According to derived from the RPA on the spins' coupling (on r2SCAN+U's orbitals), tetragonal Cd2MnTe3 (cadmium manganese telluride) [I-4m2, #119] has an EFM − E_AFM for the lowest antiparallel configuration (RPA) of 23 meV per magnetic atom.